1. monoclinic TaHf2S4Se2 (Cm): optB88-vdW unit cell volume (Z = 2) 398.1 Å³, volume per atom 22.12 Å³
2. YBaCuFeO5 (P4mm): HSE (remark: not the ground state) unit cell volume 116.4 Å³, number of formula units Z 1, volume per atom 12.93 Å³
3. orthorhombic Sn3Si2C3 (Fmm2): HSE unit cell volume 559.4 Å³, number of atoms in the cell 32
4. orthorhombic Ga5Al3Sb4As4 (Amm2): GGA-PBEsol cell volume 821.3 Å³, number of formula units Z 2
5. rhombohedral Bi (R-3m): r²SCAN cell volume V (hexagonal axes) 220.2 Å³, number of atoms in the cell 6
6. orthorhombic iridium zinc gallium germanide (Ir4ZnGa2Ge3) (P2_12_12): r²SCAN unit cell volume 615.6 Å³, number of formula units Z 4
7. tetragonal Ti-Mo compound Ti7Mo (P4/mmm): HSE conventional cell volume 136.7 Å³, number of formula units Z 1
8. tetragonal rhodium lithium gallium germanide (Rh4LiGaGe2) (P4/mmm): vdW-DF3-opt2 volume of the unit cell (Z = 1) 106.6 Å³
9. orthorhombic CsTaTeO6 (Imma): HSE unit-cell volume 547.9 Å³, number of atoms in the cell 36
10. tetragonal lanthanum ruthenium cobalt boride (LaRuCoB2) (I-4m2): r²SCAN cell volume (10 atoms) 145.9 Å³, volume per atom 14.59 Å³
11. tetragonal manganese titanium oxide (Mn2TiO6) (P4_2/mnm): HSE cell volume (18 atoms) 171.0 Å³, volume per atom 9.500 Å³
12. cubic Mg-Pt-In compound MgPtIn (F-43m): optPBE-vdW cell volume 261.4 Å³, number of formula units Z 4, volume per atom 21.78 Å³